DFT results

The (10-10) surface of Sc3RhCu2 (P-3m1) (7.8 Å film) was studied in DFT-PBEsol, where its workfunction equals 3.47 eV. K2WO4 (C2/m) was studied in DFT-r2SCAN, where its principal component of the electric field gradient at the tungsten site equals -7.08 ×10²¹ V/m² and its (V_xx − V_yy)/V_zz at the W site equals 0.56.